Crystal, Space group, Method, Isochoric heat capacity (50 K) [J/(mol K)], Isochoric heat capacity (100 K) [J/(mol K)], Isochoric heat capacity (200 K) [J/(mol K)], Isochoric heat capacity (298 K) [J/(mol K)], Isochoric heat capacity (600 K) [J/(mol K)], Isochoric heat capacity (1000 K) [J/(mol K)]
orthorhombic yttrium sulfofluoride (YSF), "Pnma, No. 62", r2SCAN meta-GGA, 14.1, 36.9, 59.1, 66.9, 72.6, 74.1
orthorhombic InLaS3, "Pnma, No. 62", r2SCAN meta-GGA, 35.0, 75.5, 107.5, 116.0, 122.5, 124.0
monoclinic Y2Ba2O5, "C2/m, No. 12", r2SCAN meta-GGA, 41.4, 100.8, 167.4, 194.4, 216.0, 221.4
BaGeSe3, Cmce, r2SCAN+rVV10, 58.5, 92.0, 113.5, 119.0, 123.5, 124.0
CuGaI4, I-4, r2SCAN+rVV10, 84.0, 121.2, 141.0, 145.8, 148.8, 149.4
hexagonal Ga4TeSe3, "P63mc, No. 186", r2SCAN+rVV10, 69.6, 132.8, 176.8, 188.8, 196.8, 198.4
Ba2NiWO6, Fm-3m, r2SCAN+U, 39, 97, 167, 201, 235, 244
olivine cobalt(III) phosphate (CoPO4), -, r2SCAN+U, 10.2, 36.6, 75.0, 98.4, 130.2, 141.6